Simulation summary

According to optPBE-vdW, Mn2GaSi (P4/mmm) has a unit-cell volume of 50.35 Å³ and a number of atoms in the cell of 4.

At the GGA-PBE level, TiTaN2 (P-6m2, no. 187) shows a unit-cell volume of 40.85 Å³, a number of atoms in the cell of 4 and a volume per atom of 10.21 Å³.

According to r²SCAN, Na4AgAu (I422, no. 97) has a unit-cell volume (Z = 2) of 307.2 Å³.

According to GGA-PBEsol, AgNbMoAl (P4mm) has a unit-cell volume (Z = 1) of 66.27 Å³ and a volume per atom of 16.57 Å³.

According to r²SCAN, WRuP (Pnma, no. 62) has a unit-cell volume of 161.2 Å³, a number of atoms in the cell of 12 and a volume per atom of 13.43 Å³.

At the r²SCAN level, C54 TiSi2 (Fddd) shows a unit-cell volume of 336.0 Å³, a number of atoms in the cell of 24 and a volume per atom of 14.00 Å³.

At the optB88-vdW level, Ti3Co3Ge2Si (P-6, no. 174) shows a unit-cell volume (Z = 1) of 122.4 Å³.

At the SG4 level, Nb6RhPt (Pm-3, no. 200) shows a unit-cell volume of 134.0 Å³ and a number of formula units Z of 1.